formula	space group	theory	remark	result
Ag8TiZrSc2	I4/mmm	PBEsol+SOC	another spin order may be lower	total magnetic moment 1.04 μB per formula unit
Fr4SnPo2Se	Cmc21	r²SCAN+rVV10	-	magnetic moment per formula unit 0.00 μB
MgZnAs4	F222	HSE06	-	total magnetic moment per formula unit 0.00 μB
Sr6BiO8	Fm-3m	r2SCAN	-	total magnetization per formula unit 0.62 μB
Ge4Se3S	R3m	r²SCAN+rVV10	-	magnetic moment 0.00 μB per formula unit
Mn5O6(TeO3)2	P-1	r²SCAN+U+rVV10	-	net moment per formula unit 0.00 μB
Mo4NiS8	P63mc	r2SCAN	-	magnetic moment 0.00 μB/formula unit
InSb2Te	P4/mmm	r²SCAN+rVV10	-	total magnetization per formula unit 0.00 μB
YbKSiS4	P21	PBE	-	total magnetization per formula unit 0.99 μB
CdFe2Y3	P4/mmm	HSE06	another spin order may be lower	magnetic moment 5.59 μB per formula unit
Cr2GeC MAX phase	P63/mmc	PBE	-	magnetic moment per formula unit 0.00 μB
Fe3CuLi4O8	R-3m	r²SCAN+U	-	total spin moment 0.00 μB per formula unit
UYSe5	Pmmn	r2SCAN	the magnetic order is undecided	total magnetic moment per formula unit 1.88 μB
PtPdFe4B4	P4/m	rMS-RPBEl	another spin order may be lower	magnetic moment per formula unit 8.90 μB
Na4O(O2)	C2/m	r²SCAN+rVV10	-	total spin moment 0.00 μB/formula unit
Fe3PbSeO8	Fdd2	r2SCAN	another spin order may be lower	magnetic moment 4.00 μB per formula unit
TaAlO4	C2/m	r2SCAN	-	magnetic moment 0.00 μB/formula unit
In2Ag4YCe	P4/mmm	PBEsol	doubtful; another spin order may be lower	magnetic moment per formula unit 0.70 μB
Pb2Pd3S2	Imma	PBE	-	net magnetic moment 0.00 μB/formula unit
TaCu2RbSe4	Ama2	r²SCAN+rVV10	-	total spin moment per formula unit 0.00 μB
Sr2Cr3As2O2	I-4m2	r2SCAN	another spin order may be lower	net magnetic moment 3.22 μB/formula unit
LiInS2	Pna21	r2SCAN	-	total magnetic moment 0.00 μB/formula unit
GaSbO4	I41md	r²SCAN+rVV10	-	magnetic moment 0.00 μB per formula unit
TaGdN2	P63/mmc	PBE	-	total spin moment 0.00 μB per formula unit
Ta3ZnTe6	P6322	r2SCAN	-	magnetic moment per formula unit 0.00 μB
PdLi2H4	I4/mmm	r²SCAN+rVV10	-	total magnetization per formula unit 0.00 μB
alpha-FeSO4	Cmcm	HSE06	-	net moment 0.00 μB/formula unit
ZnRbP	P63/mmc	r²SCANh	-	total spin moment 0.00 μB/formula unit
Ba2SrBeO4	C2/c	r²SCAN+rVV10	-	total magnetization per formula unit 0.00 μB
Pb2GeTe3	P3m1	r²SCAN+rVV10	-	total magnetization per formula unit 0.00 μB
AlAg2Co3	C2/m	WC	another spin order may be lower	magnetic moment per formula unit 4.60 μB
NbCrCN	R3m	LDA (VWN)	another spin order may be lower	total spin moment 1.68 μB per formula unit